Calculated properties

1. KNaCuCl3 (space group Cmcm): r²SCAN average atomic basin volume of potassium from Bader analysis 21.3 Å^3, average atomic basin volume of sodium from Bader analysis 8.8 Å^3, average atomic basin volume of copper from Bader analysis 14.6 Å^3, average atomic basin volume of chlorine from Bader analysis 32.2 Å^3
2. Cd₅Cl₁₂Hg (space group C2/m): r2SCAN+rVV10 average atomic basin volume of mercury from Bader analysis 19.5 Å^3, average atomic basin volume of cadmium from Bader analysis 15.8 Å^3, average atomic basin volume of chlorine from Bader analysis 28.8 Å^3
3. Nb₂Tc₃Zr (space group P4/mmm): r²SCAN average atomic basin volume of zirconium from Bader analysis 13.3 Å^3, average atomic basin volume of niobium from Bader analysis 13.7 Å^3, average atomic basin volume of technetium from Bader analysis 19.5 Å^3
4. As₂SnSr₂ (space group P4/mbm): r2SCAN+rVV10 average atomic basin volume of strontium from Bader analysis 19.6 Å^3, average atomic basin volume of tin from Bader analysis 35.7 Å^3, average atomic basin volume of arsenic from Bader analysis 31.1 Å^3
5. RhSiY (space group P4/nmm): r²SCAN average atomic basin volume of yttrium from Bader analysis 17.1 Å^3, average atomic basin volume of rhodium from Bader analysis 18.3 Å^3, average atomic basin volume of silicon from Bader analysis 21.0 Å^3
6. C₁₆H₁₄CuO₆ (space group P2₁/c): r2SCAN+rVV10 average atomic basin volume of copper from Bader analysis 9.3 Å^3, average atomic basin volume of hydrogen from Bader analysis 5.8 Å^3, average atomic basin volume of carbon from Bader analysis 10.0 Å^3, average atomic basin volume of oxygen from Bader analysis 14.1 Å^3
7. LaMg2Sb2 (space group I4/mmm): r2SCAN+rVV10 average atomic basin volume of lanthanum from Bader analysis 26.6 Å^3, average atomic basin volume of magnesium from Bader analysis 7.2 Å^3, average atomic basin volume of antimony from Bader analysis 46.4 Å^3
8. NaNd2OsO6 (space group P21/c): r²SCAN average atomic basin volume of sodium from Bader analysis 7.0 Å^3, average atomic basin volume of neodymium from Bader analysis 16.4 Å^3, average atomic basin volume of osmium from Bader analysis 10.5 Å^3, average atomic basin volume of oxygen from Bader analysis 13.3 Å^3
9. Ga₇In₂Sn (space group Cmmm): r²SCAN average atomic basin volume of indium from Bader analysis 27.2 Å^3, average atomic basin volume of gallium from Bader analysis 20.0 Å^3, average atomic basin volume of tin from Bader analysis 25.4 Å^3
10. Ge₉Ni₂₅ (space group P3̄): r²SCAN average atomic basin volume of nickel from Bader analysis 10.9 Å^3, average atomic basin volume of germanium from Bader analysis 12.5 Å^3
11. C34H18O2 (space group C2): r2SCAN+rVV10 average atomic basin volume of carbon from Bader analysis 10.6 Å^3, average atomic basin volume of hydrogen from Bader analysis 6.5 Å^3, average atomic basin volume of oxygen from Bader analysis 19.5 Å^3
12. C₃Hf₅Sn₂ (space group R3̄m): r²SCAN average atomic basin volume of hafnium from Bader analysis 13.2 Å^3, average atomic basin volume of tin from Bader analysis 27.5 Å^3, average atomic basin volume of carbon from Bader analysis 14.2 Å^3
13. AuPSn₂ (space group R3̄m): r²SCAN average atomic basin volume of gold from Bader analysis 25.5 Å^3, average atomic basin volume of tin from Bader analysis 20.0 Å^3, average atomic basin volume of phosphorus from Bader analysis 23.1 Å^3
14. Pt₅ScSn₅Zr₄ (space group R3m): r²SCAN average atomic basin volume of scandium from Bader analysis 11.4 Å^3, average atomic basin volume of zirconium from Bader analysis 14.8 Å^3, average atomic basin volume of platinum from Bader analysis 27.3 Å^3, average atomic basin volume of tin from Bader analysis 23.5 Å^3
15. Eu(OH)At (space group Pnma): r²SCAN average atomic basin volume of europium from Bader analysis 21.4 Å^3, average atomic basin volume of oxygen from Bader analysis 16.4 Å^3, average atomic basin volume of hydrogen from Bader analysis 3.1 Å^3, average atomic basin volume of astatine from Bader analysis 50.6 Å^3
16. HgPSSe₂ (space group P1̄): r2SCAN+rVV10 average atomic basin volume of mercury from Bader analysis 23.0 Å^3, average atomic basin volume of phosphorus from Bader analysis 13.2 Å^3, average atomic basin volume of selenium from Bader analysis 30.9 Å^3, average atomic basin volume of sulfur from Bader analysis 30.1 Å^3
17. MnNa₂NpTe₄ (space group P2/m): r2SCAN+rVV10 average atomic basin volume of sodium from Bader analysis 10.2 Å^3, average atomic basin volume of manganese from Bader analysis 14.5 Å^3, average atomic basin volume of neptunium from Bader analysis 22.7 Å^3, average atomic basin volume of tellurium from Bader analysis 45.6 Å^3
18. GeLaO₆Sb (space group P312): r²SCAN average atomic basin volume of lanthanum from Bader analysis 19.2 Å^3, average atomic basin volume of germanium from Bader analysis 6.1 Å^3, average atomic basin volume of antimony from Bader analysis 8.9 Å^3, average atomic basin volume of oxygen from Bader analysis 14.2 Å^3
19. Ag₆F₁₂Si (space group R3̄): r²SCAN average atomic basin volume of silver from Bader analysis 18.5 Å^3, average atomic basin volume of silicon from Bader analysis 2.4 Å^3, average atomic basin volume of fluorine from Bader analysis 13.3 Å^3
20. PdCu5Al2 (space group Pbam): r²SCAN average atomic basin volume of palladium from Bader analysis 19.0 Å^3, average atomic basin volume of copper from Bader analysis 13.3 Å^3, average atomic basin volume of aluminum from Bader analysis 7.2 Å^3
21. Al₂CsI₈Na (space group P3̄): r2SCAN+rVV10 average atomic basin volume of cesium from Bader analysis 43.3 Å^3, average atomic basin volume of sodium from Bader analysis 10.1 Å^3, average atomic basin volume of aluminum from Bader analysis 6.8 Å^3, average atomic basin volume of iodine from Bader analysis 53.3 Å^3
22. β-diniobium nitride (space group P3̄1m): r²SCAN average atomic basin volume of niobium from Bader analysis 15.3 Å^3, average atomic basin volume of nitrogen from Bader analysis 9.8 Å^3
23. Na₄Ni₃O₁₀Sb₂ (space group C2/m): r2SCAN+U average atomic basin volume of sodium from Bader analysis 7.9 Å^3, average atomic basin volume of nickel from Bader analysis 9.1 Å^3, average atomic basin volume of antimony from Bader analysis 9.2 Å^3, average atomic basin volume of oxygen from Bader analysis 14.0 Å^3
24. Cu₂Pd₂Ti (space group C2/m): r²SCAN average atomic basin volume of titanium from Bader analysis 9.5 Å^3, average atomic basin volume of palladium from Bader analysis 16.9 Å^3, average atomic basin volume of copper from Bader analysis 12.5 Å^3